Calculated properties

B2CaLaNi6Pt2 (P6/mmm, No. 191) / r2SCAN / interband contribution to ε_2 at 3 eV: 14 / interband contribution to ε_2 at 5 eV: 6.7
CuNi4Pd (C2/m, No. 12) / r2SCAN / relative change in magnetic moment per unit volumetric strain, (dM/M)/(dV/V): 0.97 / hydrostatic bulk modulus: 196 GPa